Simulation summary

Calculations on Hf2N4Ti3 (space group P-3m1) with r²SCAN yield a modulus of rigidity of 143 GPa and a modulus of elasticity of 358 GPa. Calculations on Ag2CdSiTe2Se2 (space group C2) with r2SCAN+rVV10 yield a modulus of rigidity of 14 GPa and a modulus of elasticity of 37 GPa. With r2SCAN+U, we obtain for GeLa2NiO6 (space group P21/c) a modulus of rigidity of 81.5 GPa, a modulus of elasticity of 210 GPa, a Poisson's ratio (μ) of 0.29, a density ρ of 7.11 g/cm^3, a bulk modulus of 167 GPa and a universal anisotropy of 0.08. Calculations on C7H8MnN4O3 (space group P-1) with r2SCAN+rVV10 yield a modulus of rigidity of 14.5 GPa, a modulus of elasticity of 37.4 GPa, a Poisson's ratio (μ) of 0.29, a density ρ of 1.95 g/cm^3, a bulk modulus of 26.1 GPa and a universal anisotropy of 1.9.